r2SCAN+rVV10 predicts that CoAl(110)/cubic GaN(110) (remark: this method failed a lab check: work of separation) has a work of separation of 2.21 J/m².